DFT results

PBEsol run on ThOSe (P4/nmm), temperature: 300 finished: κL in the highest-conductivity direction (BTE, PBEsol, 300 K) = 9.87 W/m-K, PBEsol lattice thermal conductivity along the least conductive direction at room temperature = 5.64 W/m-K, κL,max/κL,min (PBEsol, 300 K) = 1.8, average κL at room temperature without isotope scattering (PBEsol, phonon BTE) = 8.75 W/m-K, average phonon linewidth-to-frequency ratio at room temperature from the Boltzmann transport equation with PBEsol = 1.1 %, MFP above which phonons contribute half of κL at room temperature from the Boltzmann transport equation with PBEsol = 23.2 nm